DFT results

Within TASK, AgCuIn2S4 (Pc) is found to have a calculated excess of the least direct gap over the band gap in TASK of 0.00 eV.